Simulation summary

Cu₂CdSiS₄ (#31) (temperature: 300, mass of: Cd, mass: 55.9) was studied in Boltzmann equation in r2SCAN, with Cd's mass set to 55.9, where its mean lattice thermal conductivity at 300 K by the Boltzmann equation in r2SCAN, with one element's mass changed equals 3.93 W/(m K), its lattice thermal conductivity in its best direction at 300 K by the Boltzmann equation in r2SCAN, with one element's mass changed equals 4.36 W/(m K), its lattice thermal conductivity in its worst direction at 300 K by the Boltzmann equation in r2SCAN, with one element's mass changed equals 3.41 W/(m K), its ratio of the best direction's lattice thermal conductivity to the worst's at 300 K by the Boltzmann equation in r2SCAN, with one element's mass changed equals 1.28, its mean lattice thermal conductivity with one isotope of each element at 300 K by the Boltzmann equation in r2SCAN, with one element's mass changed equals 3.95 W/(m K) and its mean width of the phonons, as a share of their frequency, at 300 K by the Boltzmann equation in r2SCAN, with one element's mass changed equals 2.92 %. B3 magnesium sulfide (temperature: 300, mass of: S, mass: 127.6) was studied in Boltzmann equation in r2SCAN+rVV10, with S's mass set to 127.6, where its mean lattice thermal conductivity at 300 K by the Boltzmann equation in r2SCAN, with one element's mass changed equals 34.17 W/(m K), its lattice thermal conductivity in its best direction at 300 K by the Boltzmann equation in r2SCAN, with one element's mass changed equals 34.17 W/(m K), its lattice thermal conductivity in its worst direction at 300 K by the Boltzmann equation in r2SCAN, with one element's mass changed equals 34.17 W/(m K), its ratio of the best direction's lattice thermal conductivity to the worst's at 300 K by the Boltzmann equation in r2SCAN, with one element's mass changed equals 1.00, its mean lattice thermal conductivity with one isotope of each element at 300 K by the Boltzmann equation in r2SCAN, with one element's mass changed equals 36.38 W/(m K) and its mean width of the phonons, as a share of their frequency, at 300 K by the Boltzmann equation in r2SCAN, with one element's mass changed equals 0.63 %. Sr₂Hf₇O₁₆ (#148) (temperature: 300, mass of: Sr, mass: 137.3) was studied in Boltzmann equation in r2SCAN, with Sr's mass set to 137.3, where its mean lattice thermal conductivity at 300 K by the Boltzmann equation in r2SCAN, with one element's mass changed equals 5.89 W/(m K), its lattice thermal conductivity in its best direction at 300 K by the Boltzmann equation in r2SCAN, with one element's mass changed equals 6.73 W/(m K), its lattice thermal conductivity in its worst direction at 300 K by the Boltzmann equation in r2SCAN, with one element's mass changed equals 5.47 W/(m K), its ratio of the best direction's lattice thermal conductivity to the worst's at 300 K by the Boltzmann equation in r2SCAN, with one element's mass changed equals 1.23, its mean lattice thermal conductivity with one isotope of each element at 300 K by the Boltzmann equation in r2SCAN, with one element's mass changed equals 5.90 W/(m K) and its mean width of the phonons, as a share of their frequency, at 300 K by the Boltzmann equation in r2SCAN, with one element's mass changed equals 2.38 %. Within Boltzmann equation in r2SCAN, with La's mass set to 40.1, double perovskite LiLa₂SbO₆ (temperature: 300, mass of: La, mass: 40.1) is found to have a mean lattice thermal conductivity at 300 K by the Boltzmann equation in r2SCAN, with one element's mass changed of 3.32 W/(m K), a lattice thermal conductivity in its best direction at 300 K by the Boltzmann equation in r2SCAN, with one element's mass changed of 3.85 W/(m K), a lattice thermal conductivity in its worst direction at 300 K by the Boltzmann equation in r2SCAN, with one element's mass changed of 2.71 W/(m K), a ratio of the best direction's lattice thermal conductivity to the worst's at 300 K by the Boltzmann equation in r2SCAN, with one element's mass changed of 1.42, a mean lattice thermal conductivity with one isotope of each element at 300 K by the Boltzmann equation in r2SCAN, with one element's mass changed of 3.33 W/(m K) and a mean width of the phonons, as a share of their frequency, at 300 K by the Boltzmann equation in r2SCAN, with one element's mass changed of 3.19 %.